Formula & Symmetry & Method & Remark & Result \\
\hline
LiCuGe & Amm2 & r2SCAN & - & conventional cell volume 250.0 Å³; number of formula units Z 6 \\
TbAl4 & Imma & PBEsol & - & conventional cell volume (Z = 4) 368.5 Å³; volume per atom 18.42 Å³ \\
GdScB4 & P6/mmm & r2SCAN & - & conventional cell volume 67.20 Å³; number of atoms in the cell 6 \\
K2B4O7 & P-1 & revTPSS & - & conventional cell volume 637.0 Å³; number of atoms in the cell 52 \\
In5P4As & R-3m & r2SCAN & - & conventional cell volume (hexagonal axes) 635.5 Å³; number of formula units Z 3 \\
Pb2SeTe & R-3m & PBE & - & conventional cell volume (hexagonal axes) 391.4 Å³; number of formula units Z 3; volume per atom 32.62 Å³ \\
AgAu2 & P-3m1 & r2SCAN & - & conventional cell volume (Z = 1) 52.32 Å³; volume per atom 17.44 Å³ \\
PtNi3O6 & R3 & r2SCAN+rVV10 & not the ground state & conventional cell volume (hexagonal axes, 30 atoms) 288.3 Å³ \\
WRe3C2 & P3m1 & r2SCAN & - & conventional cell volume (Z = 1) 70.44 Å³ \\
Cs2TaCl6 & P-3m1 & LDA & - & conventional cell volume (9 atoms) 235.6 Å³ \\
Cd5ZnSSe5 & Cm & Stillinger-Weber (force field) & - & conventional cell volume (24 atoms) 631.9 Å³ \\
TbAgSn & P63mc & r2SCAN & - & conventional cell volume (6 atoms) 142.8 Å³; volume per atom 23.80 Å³ \\
pyrite-type cobalt ditelluride & - & r2SCAN & - & conventional cell volume (Z = 4) 247.5 Å³ \\
NaLi3Cu2Sn2 & R3m & r2SCAN & - & conventional cell volume (hexagonal axes) 396.7 Å³; number of atoms in the cell 24 \\
CdZn3O4 & P-4m2 & LAK & - & conventional cell volume 107.2 Å³; number of atoms in the cell 8 \\
AlN & Fm-3m & PET-MAD-S 1.6 (machine-learned potential) & - & conventional cell volume (Z = 4) 65.89 Å³; volume per atom 8.237 Å³ \\